First-principles data

CrNdO₃ [Pnma] was studied in r²SCAN, where its antiferromagnetic ordering temperature in the absence of 4f moments equals 167 K, its mean-field ordering temperature excluding 4f moments equals 234 K, its Curie–Weiss temperature excluding 4f moments equals -250 K, its magnon band width equals 43 meV and its max. magnon speed equals 14 km/s.